DFT results

When SnCa6SiO2 (space group Pmma, no. 51) is calculated with r²SCAN, the volume of the conventional unit cell (20 atoms) is 433.4 Å³ and the volume per atom is 21.67 Å³.

We ran r2SCAN+rVV10 on Tl2Sc2US6 (space group C2/m) and found that its volume of the conventional unit cell is 569.6 Å³ and its number of formula units Z is 2.